crystal  symmetry  functional  R(450 nm) [%]  R(550 nm) [%]  R(633 nm) [%]  R(650 nm) [%]
La2Cu3AuGe4  P-4m2  r2SCAN  51  53  51  50
LiCa2Al  Fm-3m, cubic  r2SCAN  52  40  39  40
LaRuGeO  P4/nmm, tetragonal  r2SCAN+rVV10  31  35  28  25
LaZn9Al2  I41/amd, tetragonal  r2SCAN  70  70  71  71
TiMoGe  Pnma, orthorhombic  r2SCAN  51  54  55  55
Pt5Ag3  C2/m, monoclinic  r2SCAN  61  66  70  71
Ti2Ta2NbB6  Cmmm, orthorhombic  r2SCAN  45  49  52  53
Ca6Ag5Bi  Immm, orthorhombic  r2SCAN  53  55  55  55
LaRhPdIn  P-6m2  r2SCAN  52  49  50  51
Ca2Ga3Al4Ge  P-4m2, tetragonal  r2SCAN  62  59  56  56
YZrCu6  Pmm2, orthorhombic  r2SCAN  48  51  58  58
TiPd4Au4  I4/mmm  r2SCAN  67  63  70  70
Mn3Pt  P63/mmc  r2SCAN  55  53  54  54
Ba4Cu3ScO9  Pm-3n, cubic  r2SCAN  11  8  8  8
W2CoPt  I4/mmm, tetragonal  r2SCAN  57  57  62  63
La2CoInGa  P4/mmm  r2SCAN  56  55  52  53
Ba4SrLa3Te8  R-3m, rhombohedral  r2SCAN+rVV10  22  14  10  9
Y3Ir2In4  P-6  r2SCAN  49  50  52  51
HfPtGa  P-62m  r2SCAN  53  52  48  48
Co3ZnAl4  P4/mmm, tetragonal  r2SCAN  48  54  51  52
MoNiIr  P21/m, monoclinic  r2SCAN  64  61  64  64
Sr3Ni4As4  Immm, orthorhombic  r2SCAN  36  44  43  45
Ba2MgPd4Ga3  P-4m2, tetragonal  r2SCAN  44  63  65  66
Y2AgAl  Pmma  r2SCAN  49  53  54  54